Calculated properties

We ran r2SCAN on LaIrSn (space group Pnma) and found that its cell volume V (Z = 4) is 279.2 Å³. We ran r2SCAN on Zr$_{6}$CoBi$_{2}$ (space group P$\bar{6}$2m) and found that its volume of the unit cell is 198.5 Å³ and its number of atoms in the cell is 9. We ran r2SCAN+rVV10 on Mg$_{5}$Be$_{7}$As$_{8}$ (space group C2/m) and found that its cell volume is 1313 Å³ and its number of formula units Z is 4. When Pt$_{5}$Al$_{6}$ (space group Immm) is calculated with LDA, the cell volume V is 323.8 Å³ and the number of atoms in the cell is 22. We ran SevenNet-0 (machine-learned potential) on Au$_{3}$In$_{2}$ (space group P$\bar{3}$m1) and found that its volume of the conventional unit cell (Z = 1) is 111.6 Å³. We ran MS2 on wurtzite Si$_{0.5}$Ge$_{0.5}$ and found that its unit cell volume is 85.53 Å³, its number of atoms in the cell is 4 and its volume per atom is 21.38 Å³. When Ta2PtAl3 (space group P63/mmc) is calculated with EAM (force field) (remark: doubtful: it relaxed to a cell whose proportions differ from the given one's by over 8%), the volume of the conventional unit cell (Z = 2) is 202.4 Å³. We ran r2SCAN+rVV10 on AuSb$_{3}$ (space group R$\bar{3}$m) and found that its conventional cell volume (hexagonal axes, 12 atoms) is 306.2 Å³ and its volume per atom is 25.52 Å³. When Bi$_{2}$SeS$_{2}$ (space group R$\bar{3}$m) is calculated with rev-vdW-DF2, the unit cell volume (hexagonal axes) is 408.0 Å³ and the number of atoms in the cell is 15. When B2 NiSi (space group Pm$\bar{3}$m) is calculated with PBEsol, the volume of the conventional unit cell (2 atoms) is 22.09 Å³. When Ca$_{4}$MgIr$_{3}$O$_{14}$ (space group R$\bar{3}$m) is calculated with r2SCAN, the unit-cell volume (hexagonal axes, 66 atoms) is 806.5 Å³. We ran r2SCANh on LaCu3Se3 (space group R-3) and found that its volume of the unit cell (hexagonal axes) is 892.9 Å³ and its number of atoms in the cell is 42.